Simulation summary

With DFT (r2SCAN), we obtain for ZnPdYb (P-62m) a magnetic moment of 0.00 μB per formula unit.
With DFT (r2SCAN), we obtain for TiZrMnSe4 (Cm) a magnetic moment of 3.0 μB per formula unit.
Calculations on Al3Cu4Te7 (Imm2) with DFT (r2SCAN) yield a magnetic moment of 0.00 μB per formula unit.
With DFT (r2SCAN), we obtain for MnCoNiSi (F-43m) a magnetic moment of 5.9 μB per formula unit.
With r2SCAN+rVV10, we obtain for LaBiOS2 (P21/m) a magnetic moment of 0.00 μB per formula unit.
With PBE+U, we obtain for Li2Mn3GaO8 (P2/c) (remark: another spin order may be lower) a magnetic moment of 10.00 μB per formula unit.
With DFT (r2SCAN), we obtain for VTiPb2O6 (I4mm) a magnetic moment of 0.00 μB per formula unit.
Calculations on CuNiCo5 (I4mm) with hybrid DFT (HSE06) (remark: another spin order may be lower) yield a magnetic moment of 10.09 μB per formula unit.